First-principles data

In experiments on AlN (P63mc), the band gap is 6.2 eV (adamantine, 300 K). At the DD-RSH-CAM level, aluminum nitride (AlN) shows a calculated electronic band gap from the dielectric-dependent range-separated hybrid DD-RSH-CAM of 6.48 eV.